Calculated properties

[r2SCAN+rVV10] Na2RbH2F (No. 119): conventional cell volume = 210.1 Å³, number of atoms in the cell = 12
[MS1] SrRb2Se2O8 (No. 166): unit cell volume (hexagonal axes) = 660.7 Å³, number of formula units Z = 3
[DFT (PBE)] γ-VH2 (Fm-3m): unit cell volume (Z = 4) = 74.64 Å³, volume per atom = 6.220 Å³
[PET-MAD-S 1.6 (machine-learned potential)] FrBr2 (No. 12): unit cell volume = 522.6 Å³, number of formula units Z = 4, volume per atom = 43.55 Å³